We ran hybrid DFT (HSE06) on cubic TlBa2TaO6 [Fm-3m, cubic] and found that its ΔE_f is -2.48 eV/atom.
When orthorhombic YCo2Zn10 [Fmmm, orthorhombic] is calculated with DFT (r2SCAN), the ΔE_f is -0.19 eV/atom.
We ran DFT (r2SCAN) on orthorhombic Pd5CuSn2 [Pbam, orthorhombic] and found that its ΔE_f is -0.43 eV/atom.
We ran hybrid DFT (HSE06) on tetragonal HfTaNb2Ge2 [I4mm, tetragonal] and found that its ΔE_f is -0.59 eV/atom.